Calculated properties

| Crystal | Space group | System | Theory | Binding energy EB (EF = 0) [eV] | XPS binding energy shift [eV] | Initial-state core-level shift [eV] | Final-state screening contribution to the chemical shift [eV] |
|---|---|---|---|---|---|---|---|
| Ru3IrO8 | Immm | Ru 3d, reference: ruthenium, in space group 194 | DFT (r2SCAN) | 280.65 | 0.65 | 0.64 | 0.01 |